TaWIrNi5 [Amm2]
functional: PET-OMat-S (machine-learned potential)
bulk modulus B: 248 GPa

Mn2SCl2 [P-3m1]
functional: r²SCAN+rVV10
computed monolayer energy gap: 2.47 eV
computed minimum direct band gap of the monolayer: 2.67 eV

PbCu4(AsO4)3 [P-1]
functional: HSE06
highest Cu on-site moment magnitude within atom-centered spheres: 0.77 μ_B

amorphous hafnium titanium scandium oxide (Hf0.74Ti0.15Sc0.11O1.945)
functional: r²SCAN+rVV10
remark: a learned potential made the glass; this method failed its lab check; its conductivities tend to be low
Allen–Feldman (AF) thermal conductivity at T = 300 K: 0.868 W/(m·K)
thermal diffusivity (300 K): 0.335 mm²/s

BaZnBe2O4 [P-62c], (10-11) surface
functional: r²SCAN
γ_surf: 0.99 J/m²

LaHS2 [P21/m], -3% uniaxial strain along [100], other dimensions held
functional: r²SCAN
lowest zone-center optical phonon frequency (negative if imaginary): 69.85 cm-1

AlSF [P-6m2]
functional: r²SCAN
computed band gap: 2.80 eV

α-Na2S2 [P-62m]
functional: r²SCAN with spin–orbit coupling
remark: The undoped crystal's own electrons and holes change the coefficient by 10 μV/K or more up to 10¹⁸ per cm³ at 900 K, and the second set's often at heavier doping and lower temperature too. Those values hang on the gap, and on giving electrons and holes the same relaxation time. r2SCAN usually makes a gap too narrow. HSE06 gives these bands a gap of 1.89 eV
undoped conductivity σ along lattice vector a divided by scattering time τ at 600 K: 2.7e-05 ×10¹⁸ per Ω m s
undoped conductivity σ along lattice vector a divided by scattering time τ at 900 K: 0.0021 ×10¹⁸ per Ω m s
undoped electrical conductivity over relaxation time along the c axis at 600 K: 0.00037 ×10¹⁸ per Ω m s
undoped electrical conductivity over relaxation time along the c axis at 900 K: 0.036 ×10¹⁸ per Ω m s

MgZnS2 [P3m1], 1 + 1 superlattice
functional: LDA
hole effective mass (harmonic mean over directions): 0.473 m_e

Cu3Au(111)/zabuyelite-type Li2CO3(001) stack
functional: r²SCAN+rVV10
interface spacing: 2.55 angstrom

amorphous bismuth aluminum silicon oxide (Bi0.69Al0.21Si0.1O1.55)
functional: r²SCAN+rVV10
remark: a learned potential made the glass
constant-volume specific heat (harmonic approximation, 100 K): 0.141 J/g·K
constant-volume specific heat (harmonic approximation, 150 K): 0.191 J/g·K
constant-volume specific heat (harmonic approximation, 200 K): 0.228 J/g·K
constant-volume specific heat (harmonic approximation, 250 K): 0.257 J/g·K
constant-volume specific heat (harmonic approximation, 300 K): 0.278 J/g·K
constant-volume specific heat (harmonic approximation, 400 K): 0.305 J/g·K

Ag3CrF6 [R-3c]
functional: r²SCAN+U
energy above the ground-state hull: 26 meV/atom
density: 5.60 g/cm^3

CsTl(HF2)2 [I422]
functional: r²SCAN
energy above the ground-state hull: 15 meV/atom
cohesive energy: 3.48 eV atom⁻¹
density: 5.13 g/cm^3
heat of formation with spin-orbit effects included: -2.083 eV atom⁻¹

VMoNi4 [C2/m]
functional: r²SCAN
electric field gradient (EFG) Vzz at vanadium nuclei: 0.54 ×10²¹ V/m²
EFG asymmetry parameter η at the V site: 0.20
magnitude of e²qQ/h at the V site: 0.683 MHz
highest V NQR frequency: 0.146 MHz
electric field gradient (EFG) Vzz at molybdenum nuclei: 4.86 ×10²¹ V/m²
EFG asymmetry parameter η at the Mo site: 0.79

Co3IrGe4 [C2/m]
functional: SevenNet-0 (machine-learned potential)
remark: without LO-TO splitting
ω_max(Γ): 273 cm-1

Cu2TeS3 [Cc]
functional: r²SCAN
mean atomic volume: 20.2 Å^3/atom

CsReF8 [P4/nmm], free holes
functional: r²SCAN with spin–orbit coupling
remark: The holes are so heavy that they may hop rather than move in bands, which the calculation assumes
Seebeck coefficient at 300 K and a carrier concentration of 1e+18 cm⁻³: 840 uV/K
Seebeck coefficient at 300 K and a carrier concentration of 1e+19 cm⁻³: 642 uV/K
Seebeck coefficient at 300 K and a carrier concentration of 1e+20 cm⁻³: 443 uV/K
Seebeck coefficient at 300 K and a carrier concentration of 1e+21 cm⁻³: 239 uV/K

CaAgF5 [P-1]
functional: r²SCAN
splitting between the top valence band and the next same-spin band: 0.25 eV

HfSSe [P3m1], at 8 GPa
functional: rVV10
lowest zone-center optical phonon frequency (negative if imaginary): 27.80 cm-1

trigonal Te
functional: r²SCAN
binding energy Eb of the Frohlich hole polaron: 1 meV
electron Fröhlich polaron binding energy: 1 meV

YCoCuGe2 [I-4m2]
functional: r²SCAN
remark: metallic, and in good metals electrons carry most of the heat
B/G: 1.67
longitudinal sound velocity: 5.33 km s⁻¹
S-wave velocity VS: 3.08 km s⁻¹
average sound speed v_avg: 3.42 km s⁻¹
θD: 401 K
minimum lattice thermal conductivity: 0.99 W/(m·K)

CoMo2S4 [C2/c]
functional: r²SCAN
spontaneous polarization: 0.0 μC cm⁻²

MoTe4Br [P-1]
functional: HSE06
computed band gap: 1.32 eV

In2GeSe [I-42d]
functional: HSE06
electron complexity factor (HSE06): 0.8
HSE06 electron effective mass along the lightest direction: 0.04 m_e
largest principal electron effective mass (HSE06): 0.04 m_e
minimum vertical separation between the two lowest conduction bands near the CBM (HSE06): 1.55 eV
assured electron Fermi-surface complexity factor Nv*K* at the HSE06 level: 0.8
assured HSE06 electron DOS effective mass: 0.03 m_e

orthorhombic BaF2 [Pnma], O on F's site, site 4c at 0.36 0.25 0.43
functional: r²SCAN with HSE06 band edges
emission bandwidth at 300 K for electron capture by a center of charge 0: 0.66 eV

BaAu3Si [R3m]
functional: r²SCAN
Au–Si nearest-neighbor distance: 2.43 angstrom
Ba–Au nearest-neighbor distance: 3.42 angstrom

MnSnF6 [R-3]
functional: r²SCAN+U
shear modulus: 20 GPa
modulus of elasticity in tension: 43 GPa

amorphous Ge27Sb10Se34Te29
functional: r²SCAN
remark: a learned potential made the glass
static k value: 19.145

CrFeH [Pmma], -0.75% biaxial strain in the (100) plane
functional: PET-MAD-S 1.6 (machine-learned potential)
mean atomic volume: 7.6 Å^3/atom

GaTe [R3m], at 600 K
functional: r²SCAN+rVV10
frequency at 50% cumulative lattice thermal conductivity for 100 nm grains: 50 cm-1
frequency at 90% cumulative lattice thermal conductivity for 100 nm grains: 80 cm-1

LaBiS [P4/nmm]
functional: r²SCAN+rVV10
ratio of absorption cross-section to particle volume for a small sphere suspended in water at wavelengths of 400 to 700 nm: 25 μm²/μm³
ratio of absorption cross-section to particle volume for a small sphere suspended in water at wavelengths of 700 to 1350 nm: 5.7 μm²/μm³

α-quartz SiO2, C_Si-Hf_Si complex
functional: HSE06
remark: C_Si–Hf_Si(-2) can rearrange into a lower defect; C_Si–Hf_Si(-2) has rearranged away from the named sites; the host may rearrange around C_Si–Hf_Si(-2); C_Si–Hf_Si can rearrange into a lower defect; some electrons of C_Si(-2) may be the host's own; the host may rearrange around C_Si(-2)
Eb ((C_Si-Hf_Si)[2−] formed from C_Si[2−] + Hf_Si[0], energy released on pairing): 2.41 eV